First-principles data

## Ti3Al (P63/mmc)
PBEsol+DMFT results
max. long-lived d moment (PM state): 0.161 Bohr magnetons
maximum short-time (τ = 0) d-shell moment: 1.672 Bohr magnetons
mass enhancement m*/m: 1.227

## Sc2TiN2 (Immm)
PBEsol+DMFT results
max. long-lived d moment (PM state): 0.175 Bohr magnetons
maximum short-time (τ = 0) d-shell moment: 1.475 Bohr magnetons
mass enhancement m*/m: 1.138

## cubic MgNTi3 (Pm-3m), at the lattice parameters of MgZr3N
PBEsol+DMFT results
max. long-lived d moment (PM state): 0.326 Bohr magnetons
maximum short-time (τ = 0) d-shell moment: 1.711 Bohr magnetons
mass enhancement m*/m: 1.426

## tetragonal Ir3V2Zn (P4/mmm), at p = 4.5 GPa
PBEsol+DMFT results
max. long-lived d moment (PM state): 0.331 Bohr magnetons
maximum short-time (τ = 0) d-shell moment: 1.833 Bohr magnetons
mass enhancement m*/m: 1.253